DFT results

crystal; functional; result
Rb2O(110) (Fm-3m) deposited on RbF(100) (Fm-3m), lattice match 2; r2SCAN+rVV10; "ideal work of separation (W_sep) 0.326 J/m^2; minimum distance across the interface d_min 2.79 Å; interfacial dipole 0.257 eV"
Os(0001) on N-ended Ta2N(11−21) (ε-Fe2N structure); r2SCAN+rVV10; "separation work 3.47 J/m^2; adhesion work (no more than twice the surface energy of the metal) 3.47 J/m^2; Young contact angle θY 92.7 degrees; interfacial separation 1.62 Å"